DFT results

KLi$_2$P (Fm-3m, No. 225)
functional: r2SCAN meta-GGA
volume of the conventional unit cell (Z = 4): 293.8 Å³

NbNi$_2$Al$_5$ (I4/mmm, No. 139)
functional: SCAN+rVV10
unit cell volume: 217.9 Å³
number of formula units Z: 2
volume per atom: 13.62 Å³

LiMoO$_2$ (P-1, No. 2)
functional: HSE06 hybrid DFT
volume of the unit cell (16 atoms): 145.3 Å³

LaYTe$_2$O$_2$ (Aea2, No. 41)
functional: SevenNet-0 (machine-learned potential)
volume of the conventional unit cell: 540.4 Å³
number of atoms in the cell: 24

SrAl$_2$SnO$_6$ (I-42m, No. 121)
functional: GGA-PBEsol
cell volume V: 206.4 Å³
number of atoms in the cell: 20

Hg$_2$CrGe$_2$ (Imm2, No. 44)
functional: BLYP
volume of the conventional unit cell (Z = 2): 246.0 Å³

BaMgCd (P-6m2, No. 187)
functional: BLYP
remark: doubtful: it relaxed to a cell whose proportions differ from the given one's by over 8%
unit cell volume: 109.1 Å³
number of formula units Z: 1

zinc-blende ZnSe (F-43m)
functional: GGA-PBE
unit cell volume: 188.5 Å³
number of atoms in the cell: 8

ScCo$_2$Ga$_2$ (I4/mmm, No. 139)
functional: r2SCAN meta-GGA
cell volume (Z = 2): 148.2 Å³

Ca$_5$Sb$_3$ (P6$_3$/mcm, No. 193)
functional: r2SCAN meta-GGA
conventional cell volume (16 atoms): 495.4 Å³

BaAu$_2$S$_2$ (I4$_1$/amd, No. 141)
functional: r2SCAN meta-GGA
conventional cell volume (Z = 4): 541.6 Å³
volume per atom: 27.08 Å³

RuCo3Cu (R3m)
functional: PET-OMat-S (machine-learned potential)
volume of the conventional unit cell (hexagonal axes, 15 atoms): 177.7 Å³
volume per atom: 11.84 Å³

YIn2S3 (P-3m1)
functional: r2SCAN meta-GGA
cell volume V (Z = 1): 148.1 Å³

tetragonal BiOI (P4/nmm)
functional: PBE+D3(BJ)
cell volume: 146.0 Å³
number of atoms in the cell: 6
volume per atom: 24.33 Å³

W$_2$GaP (P4mm, No. 99)
functional: r2SCAN meta-GGA
volume of the conventional unit cell (Z = 1): 58.59 Å³
volume per atom: 14.65 Å³

HfTa$_2$C$_3$ (P-3m1, No. 164)
functional: MACE-MPA-0 (machine-learned potential)
unit cell volume: 69.17 Å³
number of atoms in the cell: 6

CsTiO(PO$_4$) (P-3, No. 147)
functional: r2SCAN meta-GGA
unit cell volume (Z = 2): 271.0 Å³

ThMg$_3$C (Cmcm, No. 63)
functional: GGA-PBEsol
unit cell volume (Z = 4): 427.4 Å³

TaPt$_2$ (I4/mmm, No. 139)
functional: HISS+SOC
unit cell volume: 95.26 Å³
number of formula units Z: 2
volume per atom: 15.88 Å³

Sr$_2$Au$_3$Sn (Pmm2, No. 25)
functional: r2SCAN+rVV10
volume of the conventional unit cell (Z = 1): 154.1 Å³

platinum diarsenide (PtAs$_2$) (Pa-3, No. 205)
functional: r2SCAN meta-GGA
cell volume: 217.0 Å³
number of atoms in the cell: 12
volume per atom: 18.08 Å³

Li$_4$PN$_3$ (Cc, No. 9)
functional: r2SCAN meta-GGA
unit cell volume: 323.2 Å³
number of formula units Z: 4

D022 VPt$_3$ (I4/mmm, No. 139)
functional: GGA-PBEsol
unit-cell volume: 115.5 Å³
number of atoms in the cell: 8

Ta$_2$CoAl$_3$ (R-3m, No. 166)
functional: EAM (force field)
remark: doubtful: it relaxed to a cell whose proportions differ from the given one's by over 8%
unit-cell volume (hexagonal axes, 18 atoms): 287.6 Å³